Crystal & Space group & System & experiment & Method & Remark & Result \\
\hline
Pt$_{2}$Sr & Fd$\bar{3}$m, #227 & - & - & r²SCAN & - & ρ(300 K) 27.0 μΩ-cm \\
hcp Hf & P63/mmc & at 6 GPa & - & LDA & - & lowest optical-branch frequency at the BZ center (negative for an imaginary mode) 72.75 cm⁻¹ \\
InGaSSe & P63mc & sheet, 2 layers & - & MACE-MPA-0+D3(BJ) (machine-learned potential) & - & cleaving energy 0.28 J/m^2 \\
ScSF & Pmmn, #59 & - & - & derived from perturbation theory for the dielectric response (r²SCAN) & - & difference between the in-plane principal refractive indices 0.323 \\
tungsten trisulphide & Imma, #74 & +2% biaxial strain parallel to (010) & - & PET-OMat-S (machine-learned potential) & - & atomic volume 20.8 Å³/atom \\
Y$_{2}$C$_{12}$Te$_{3}$ & P$\bar{3}$, #147 & - & - & r²SCAN+rVV10 & - & D$_{calc}$ 4.17 g/cm3; decomposition energy (negative if stable) 33 meV per atom; cohesive energy of the solid 6.86 eV/atom; electronic DOS g(E$_{F}$) 0.02 per eV per atom \\
Co$_{3}$O$_{5}$B & P2/m, #10 & - & - & r²SCAN+U & - & E$_{f}$ -1.66 eV/atom \\
tantala & Pmmn, #59 & chlorine substituting for oxygen (site 3 of 3), 10% Cl doping & - & GGA-PBE & doubtful: the moment doesn't fit the electron count, so bands are partly filled on this k-mesh & total spin magnetic moment of the cell 0.598 μ_B; largest on-site spin moment 0.216 μ_B \\
B2 ScRu & Pm-3m & - & - & GGA-PBEsol & - & electron-phonon coupling constant λ 0.424; electron mean free path at 300 K 9.408 nm \\
potassium hexafluoroniobate & P4$_{2}$/mcm, #132 & - & - & GGA-PBE & - & D$_{calc}$ 2.82 g/cm3; decomposition energy (negative if stable) -55 meV per atom; cohesive energy of the solid 5.03 eV/atom \\
Zn$_{2}$Sr$_{2}$I & R$\bar{3}$m, #166 & - & - & r²SCAN+rVV10 & - & D$_{calc}$ 4.70 g/cm3; cohesive energy of the solid 2.54 eV/atom; electronic DOS g(E$_{F}$) 0.48 per eV per atom \\
Ba$_{2}$TlTeO$_{6}$ & R$\bar{3}$, #148 & - & - & r²SCAN & - & atomic volume 15.8 Å³/atom \\
Sr2YSbO6 & R-3 & - & - & HSE & - & calculated minimum vertical gap between the valence and conduction bands 5.90 eV \\
Sn$_{2}$RbCsBr$_{6}$ & P4/mmm, #123 & superlattice, 1/1 stacking & - & LDA & - & calculated band gap 0.18 eV \\
bismuth telluride iodide & P3m1, #156 & - & - & r²SCAN+rVV10 & - & magnetization M 0.00 Bohr magnetons per atom \\
InAl3As4 & Pm & - & - & mBJ & - & calculated minimum direct energy gap 1.791 eV \\
β-CuPd & - & [110] axis strained uniaxially by +1% & - & LDA & - & mean Fermi velocity ⟨v$_{F}$⟩ 3.695 10⁵ m/s; E(ε) − E(0) 0.590 meV per atom; applied uniaxial stress (σ > 0 for tension) 1.481 GPa \\
GaCaSiH & P3m1, #156 & - & - & GGA-PBEsol & - & B$_{0}$ 59 GPa \\
CdP$_{2}$SnS$_{6}$ & R$\bar{3}$, #148 & 2D form, 2 ML & - & PBE+D2 & doubtful: it includes the strain energy of another functional's geometry & cleaving energy 0.17 J/m^2 \\
Cu$_{2}$NaS$_{2}$ & R$\bar{3}$m, #166 & - & - & r²SCAN+rVV10 & - & atomic volume 17.8 Å³/atom \\
TiCo2Ir & P4/mmm & - & - & r²SCAN & - & atomic volume 12.8 Å³/atom \\
La4Bi3Sb & Pm-3m & - & - & PW91 & - & calculated band gap 0.00 eV \\
LuSrAgTe$_{3}$ & Cmcm, #63 & - & - & r²SCAN+rVV10 & - & calculated minimum vertical gap between the valence and conduction bands 1.33 eV \\
B2 AgSc & - & - & - & r²SCAN & - & electronic density of states near the Fermi level (within about 0.2 eV) 0.715 states/eV per atom; mean Fermi velocity ⟨v$_{F}$⟩ 5.260 10⁵ m/s; isotropically averaged Drude plasma energy 5.382 eV; directionally averaged resistivity–mean free path product 9.853 10⁻¹⁶ Ω m² \\
Rb2MgGeCl6 & Pmc21 & - & - & r²SCAN+rVV10 & - & atomic volume 26.6 Å³/atom \\
SnRaLi$_{2}$S$_{4}$ & I$\bar{4}$2m, #121 & - & - & r²SCAN & - & D$_{calc}$ 4.04 g/cm3; decomposition energy (negative if stable) -26 meV per atom; cohesive energy of the solid 3.88 eV/atom \\
Zn$_{5}$Mg$_{3}$O$_{8}$ & Pm, #6 & +0.75% [001]/[010] shear strain & - & PBE0@PBE & - & calculated band gap 4.01 eV \\
Si with 8% Ge, doped with 10^20.11 cm⁻³ Ga, grown at 900 °C & - & - & - & r²SCAN & - & log10 p (cm^-3) 20.11; log₁₀ of the charge carried by compensating defects in e per cm³ 12.14 \\
NbTaK$_{2}$O$_{6}$ & Fm$\bar{3}$m, #225 & - & KTa0.5Nb0.5O3 (alloy): refractive index = 2.275 (film, at 488 nm) & GGA-PBEsol & - & average electronic part of the relative permittivity 5.986; long-wavelength index of refraction (isotropic average) 2.446; birefringence n$_{∥}$ − n$_{⊥}$ relative to the optic axis 0.000 \\
CrCdKF$_{5}$ & Pmmm, #47 & - & - & r²SCAN+U & - & calculated band gap 2.81 eV \\
Bi$_{2}$PbSe$_{4}$ & R$\bar{3}$m, #166 & - & - & r²SCAN+rVV10 & - & area-normalized exfoliation energy 18.2 meV/Å^2 \\
Bi$_{2}$AuBa$_{2}$ & Imm2, #44 & - & - & GGA-PBE & - & atomic volume 38.5 Å³/atom \\